Simulation summary

r²SCAN+U run on CsRb2NpF8 (I-4m2) finished: magnetic moment = 2.00 μB/formula unit
r²SCAN+rVV10 run on Pt2AsP3 (Pm) finished: magnetic moment = 0.00 μB/formula unit
DFT-r2SCAN run on La6ThTi4TcSb6O36 (P321) (remark: the magnetic order is undecided) finished: net magnetic moment = 3.00 μB per formula unit
r²SCAN+rVV10 run on HgCdTe2 (I-42d) finished: net magnetic moment = 0.00 μB/formula unit
HSEsol run on Sc7In8HfSe16 (C2/m) finished: total magnetic moment per formula unit = 0.00 μB
DFT-r2SCAN run on Ba7O2(O2)5 (I4mm) finished: total spin moment per formula unit = 0.00 μB
DFT-PBE run on melonite (nickel ditelluride) finished: total spin moment per formula unit = 0.00 μB
DFT-r2SCAN run on SrRhPd4As3 (Cmcm) finished: net moment per formula unit = 0.00 μB
DFT-PBE run on Ta3Ni2Si (Fd-3m) finished: total spin moment = 0.00 μB per formula unit
r²SCAN+rVV10 run on RbCeMnTe3 (Cmcm) finished: net moment per formula unit = 0.00 μB
DFT-PBEsol run on MnCdAl2 (I4/mmm) finished: magnetic moment = 0.00 μB/formula unit
r²SCAN+rVV10 run on Mg3Sb2As4 (C2/m) finished: magnetic moment per formula unit = 0.00 μB
DFT-r2SCAN run on VMoRuPt (Pmmm) finished: total magnetic moment = 0.00 μB per formula unit
DFT-r2SCAN run on calcite-type iron(III) borate (remark: not the ground state) finished: total spin moment per formula unit = 5.0 μB
DFT-r2SCAN run on Li2CdHfS4 (Pmn21) finished: magnetic moment per formula unit = 0.00 μB
DFT-HSE06 run on Zr2Fe3Si (P6_3/mmc) finished: magnetic moment per formula unit = 5.22 μB
DFT-r2SCAN run on Ti2Cr3Si (P6_3/mmc) finished: net moment = 0.00 μB/formula unit
HISS run on FePd4Au (Pmmm) finished: magnetic moment = 4.16 μB/formula unit
BLYP run on GaMo4S8 (F-43m) finished: total magnetic moment = 1.00 μB per formula unit
DFT-r2SCAN run on Cs3CrO8 (I-42m) (remark: another spin order may be lower) finished: net magnetic moment = 1.00 μB/formula unit
DFT-PBEsol run on ErMn2Si2 (I4/mmm) (remark: other calculations of this phase find no net moment) finished: magnetic moment = 6.15 μB/formula unit
DFT-r2SCAN run on Os3Pt (P6_3/mmc) finished: magnetic moment = 0.00 μB/formula unit
DFT-r2SCAN run on Ti4ZnSi2B4 (Cmmm) finished: net moment = 0.00 μB per formula unit
DFT-PBEsol run on LiMgPdSn-type RuFeCoSi finished: total magnetic moment per formula unit = 4.44 μB
DFT-r2SCAN run on Lu3NiRh2 (P4/mmm) finished: magnetic moment = 0.00 μB/formula unit
DFT-r2SCAN run on NiCd2 (P4/mmm) finished: net moment per formula unit = 0.00 μB
vdW-DF-cx run on Bi2In2Te5 (P-3m1) finished: total magnetic moment = 0.00 μB/formula unit
DFT-HSE06 run on Fe4CoNi15 (P4/mmm) (remark: another spin order may be lower) finished: magnetic moment = 28.01 μB/formula unit
r²SCANh run on Sr2NbO3N (Aem2) finished: net magnetic moment per formula unit = 0.00 μB
r²SCAN+rVV10 run on Ca8As5Br (I-4) finished: net magnetic moment = 0.00 μB per formula unit
DFT-HSE06 run on antifluorite dipotassium selenide (Fm-3m) finished: total magnetic moment = 0.00 μB/formula unit
DFT-r2SCAN run on Fe9Al2Zn (P-3m1) (remark: another spin order may be lower) finished: magnetic moment = 22.16 μB/formula unit